Simulation summary

Q: What does PBEsol give for monoclinic Ge4Sn5SiC6 (Cm, No. 8)?
A: The cell volume is 537.1 Å³ and the number of formula units Z is 2.

Task: estimate the r2SCAN result for trigonal ZrSc2BiS2 (P-3m1, No. 164).
Answer: unit-cell volume 122.1 Å³ and number of formula units Z 1